Calculated properties

DFT-r2SCAN gives ZnCo₂Y₂ [Immm, #71] a unit cell volume of 186.2 Å³ and a number of formula units Z of 2.

LAK predicts that CdBe₃Se₄ [P4̄3m, #215] has a unit cell volume (8 atoms) of 164.6 Å³.

DFT-r2SCAN predicts that ordered Hg₀.₅Mg₀.₅Se [Pmc2₁, #26] has a unit cell volume of 222.9 Å³ and a number of atoms in the cell of 8.

DFT (LDA) gives Ge2BiSb3Te8 [Cm] a unit cell volume of 813.8 Å³ and a number of formula units Z of 2.

GFN1-xTB (tight binding) gives AgBr₃ [R3̄m, #166] a unit cell volume (hexagonal axes, Z = 3) of 377.9 Å³.

DFT-r2SCAN predicts that Zn₂SnMgO₄ [Pmm2, #25] has a unit cell volume (8 atoms) of 111.0 Å³ and a volume per atom of 13.87 Å³.

DFT-PBEsol predicts that NiCu₂SiO₄ [P2/m, #10] has a unit cell volume (8 atoms) of 79.20 Å³.

PET-MAD-S 1.6 (machine-learned potential) predicts that Zn₂CdMgS₄ [P3m1, #156] has a unit cell volume (8 atoms) of 174.0 Å³.